First-principles data

compound, space group, case, functional, formation energy [eV/atom]
Ca₂Au₄Al₃Ge, "P4̄m2, tetragonal", -, r²SCAN, -0.62
Cs3PbMn2Cl9, P-3m1, -, r2SCAN+U+rVV10, -1.90
Nb₂Pt₃, "Immm, orthorhombic", -, r2SCAN+rVV10, -0.72
Ti0.75Ta2.25AlC2, P63/mmc, random alloy, r²SCAN, -0.73
Y₆P₂TeS₃, "C2/m, monoclinic", -, r²SCAN, -2.04
TaNb3CN3, P4mm, -, GGA-PBEsol, -1.03
Mg8Cu2AgIn3, P4/mmm, -, r²SCAN, -0.10
NiPtAl₂, "P4/mmm, tetragonal", -, GGA-PBEsol, -0.80